Ni4Pt4Cu [I4/mmm]
functional: r2SCAN
V_zz at the Ni nucleus: -3.34 ×10²¹ V/m²
magnitude of C_Q(Ni): 13.1 MHz
position of the highest-frequency peak in the nickel NQR spectrum: 6.55 MHz
V_zz at the Cu nucleus: -1.59 ×10²¹ V/m²
η_Q(Cu): 0.00

La6IrSe5 [C2/m]
functional: r2SCAN+rVV10
electronic density of states N(E_F) with SO coupling: 0.61 per eV per atom

Ca3CoN3 [Cmcm]
functional: r2SCAN
splitting between the top valence band and the next same-spin band: 0.21 eV

InMo6Se4S4 [P1]
functional: r2SCAN+rVV10
net spin moment: 0.0 μ_B/atom

Ca6AsP2I3 [C2/m]
functional: r2SCAN+rVV10
stiffness coefficient c44: 21.8 GPa
stiffness coefficient c55: 21.8 GPa
stiffness coefficient c66: 28.8 GPa
stiffness coefficient c15: -3.6 GPa
stiffness coefficient c25: 3.6 GPa
stiffness coefficient c35: 0.0 GPa

Zr2InC MAX phase [P63/mmc]
functional: HSE06
computed electronic band gap: 0.0 eV

Sn3TeS8 [R-3m]
functional: r2SCAN+rVV10
pressure coefficient of the band gap dE_g/dP: -113 meV/GPa
computed dE_g/d ln V: 2.86 eV
bulk modulus: 25.3 GPa

amorphous In19Sb8Te73
functional: r2SCAN+rVV10
remark: a learned potential made the glass
volumetric mass density: 5.771 g/cc
Young's modulus (Y): 22.407 GPa
average CN: 2.877
bond length (mean): 2.870 angstrom
formation energy E_f: -0.118 eV per atom

amorphous titanium-oxygen (33.3 at.% Ti and 66.7 at.% O), sulfur atom occupying a titanium site
functional: HSE06
remark: this method failed its lab check; a learned potential made the glass; the carrier often lies away from the defect
site-to-site standard deviation of the ε(+2/+1) transition level relative to the valence band maximum: 0.09 eV
site-to-site standard deviation of the ε(+1/0) transition level relative to the valence band maximum: 0.28 eV
site-to-site standard deviation of the ε(0/-1) transition level relative to the valence band maximum: 0.17 eV

Na2InHf2O2N3 [R-3m], temperature: 300
functional: Boltzmann equation in the hybrid HSE06
average κ_L at 300 K (HSE06, BTE): 11.84 W m-1 K-1
phonon thermal conductivity κ_ph at 300 K in the direction of poorest heat conduction, calculated with HSE06: 2.75 W m-1 K-1
maximum-to-minimum directional phonon thermal conductivity ratio at 300 K from HSE06: 6
mode-averaged phonon linewidth normalized by frequency at 300 K with the HSE06 hybrid functional: 1.8 %
coherence fraction κ_C/κ_L at 300 K (HSE06, BTE): 2.22 %

Sc8FeBi2 [Immm]
functional: r2SCAN
minimum Sc–Fe interatomic distance: 2.43 angstrom
d_NN(Sc–Sc): 3.09 angstrom
minimum Sc–Bi interatomic distance: 3.17 angstrom

HfSbTe [Immm]
functional: r2SCAN+rVV10
Hf 5d contribution to N(E_F) in states per eV per Hf atom: 0.17
Sb 5s contribution to N(E_F) in states per eV per Sb atom: 0.003
Sb 5p contribution to N(E_F) in states per eV per Sb atom: 0.15
Te 5s contribution to N(E_F) in states per eV per Te atom: 0.003
Te 5p contribution to N(E_F) in states per eV per Te atom: 0.11

FeSn2F11 [Ibam], 119Sn Mössbauer spectrum
functional: r2SCAN
isomer shift at Sn nuclei (CaSnO3 or SnO2 standard): -0.44 mm/s
Sn Mössbauer ΔE_Q: -0.36 mm/s
V_zz at the Sn nucleus: 4.30 ×10²¹ V/m²
η_Q(Sn): 0.11

CaMg3La2 [P4/mmm]
functional: MACE-MPA-0 (machine-learned potential)
minimum optical phonon frequency ω_min at the Γ point (imaginary modes negative): 61.95 cm-1

BiInSnGeTe6 [P-3]
functional: HSE06
computed direct band gap: 1.27 eV

BiInSb2S6 [Cm], at 8 GPa
functional: r2SCAN+D3(BJ)
minimum optical phonon frequency ω_min at the Γ point (imaginary modes negative): 60.23 cm-1